r2SCAN, quasi-harmonic to first order, at constant pressure, with the electrons' part, if any gives cubic Ir₃Ge₇ (space group Im-3m) a CP (r²SCAN, T = 300 K) of 240 J/(mol K).